Simulation summary

KTl2TbCl6 (space group P21/c) by r2SCAN+rVV10 => Tb–Cl nearest-neighbor distance 2.65 Å, K–Cl nearest-neighbor distance 3.02 Å, Tl–Cl nearest-neighbor distance 3.09 Å
CoH$_6$Rb$_3$ (space group Fm$\bar{3}$m) by PBEsol => lowest optical phonon frequency at Γ (imaginary shown as negative) 81.50 cm⁻¹, energy at which optical absorption first reaches 10 per micrometre 3.782 eV, reflectance at 589 nm 12.41 %, refractive index at a wavelength of 589 nm 2.088, imaginary refractive index (589 nm) 0.002, refractive index at a wavelength of 193 nm 1.377
tetragonal BiOF (001)/monoclinic TaON (100) by r2SCAN+rVV10 => work of separation per unit area 1.39 J/m², shortest distance across the interface 2.11 Å, interfacial dipole shift -1.49 eV
Co$_2$PdPt$_9$ (space group P4/mmm) by r2SCAN + spin-orbit coupling => magnetic polarization J (spin only) 0.46 T
Cr (110)/Nb$_2$O$_5$ (100) stack by r2SCAN+rVV10 (remark: this method failed a lab check: a work of adhesion's change between two substrates) => interface separation energy 2.15 J/m², work of adhesion W$_{ad}$ (at most 2γ_metal) 2.15 J/m², Young contact angle θ$_Y$ 108 deg
Ca4AuInN2 (space group Amm2) by r2SCAN => formation energy per atom -0.85 eV atom⁻¹
Ba7PdBi2O2 (space group I4/mmm) by r2SCAN+rVV10 => V/N 33.9 Å3/atom
C$_2$H$_6$KNO$_4$S$_2$ (space group P2$_1$/c) by r2SCAN + spin-orbit coupling => energy separation of the spin-split valence bands 0.00 meV, coefficient α of the SOC-induced valence-band spin splitting 0.00 eV Å, conduction-band spin splitting Δ$_c$ 0.00 meV, spin-splitting parameter α of the conduction band 0.00 eV Å
AlReSc (space group Imma) by r2SCAN => formation energy per atom -0.47 eV atom⁻¹
RbPb2UBr8 (space group P2/m) by r2SCAN+U shifted to the HSE06 gap => n(0) 1.95, high-frequency dielectric constant ε$_∞$ 3.81, refractive index at a wavelength of 589 nm 2.08, static electronic birefringence 0.089, birefringence (λ = 589 nm) 0.222, E$_{onset}$ (direct absorption, α = 1/μm) 2.35 eV
ThSiO$_4$ (thorium orthosilicate) (space group I4$_1$/a), gap: HSE06, wavelength: 589, thickness: 500 by r2SCAN => theoretical E$_P$ at the smallest direct gap 0.04 eV
IGO glass (In:Ga = 62:38) by r2SCAN+rVV10 (remark: a learned potential made the glass) => harmonic c$_V$ at 500 K 0.462 J/g·K, harmonic c$_V$ at 600 K 0.476 J/g·K
B$_3$CoLaO$_7$ (space group Cmme) by r2SCAN+U shifted to the HSE06 gap => n(0) 1.86, high-frequency dielectric constant ε$_∞$ 3.45, refractive index at a wavelength of 589 nm 1.88, static electronic birefringence 0.019, birefringence (λ = 589 nm) 0.020, Abbe number V$_d$ 56
NiPd$_2$Ta (space group P4/mmm) by PBEsol+DMFT => largest lasting magnetic moment of any d shell in the paramagnetic regime 0.117 Bohr magnetons, maximum equal-time d-shell moment 1.028 Bohr magnetons, quasiparticle mass renormalization 1.094
CsMo$_6$Te$_7$(3$\bar{1}$$\bar{2}$1) surface (space group R$\bar{3}$) by RPBE => surface energy σ 0.10 J/m²
Y2NiCu3 (space group Pmm2) by r2SCAN => V$_{zz}$ at the Ni nucleus 3.38 ×10²¹ V/m², nickel electric field gradient (EFG) asymmetry parameter 0.18, magnitude of e²qQ/h at the Ni site 13.2 MHz, highest Ni NQR frequency 6.66 MHz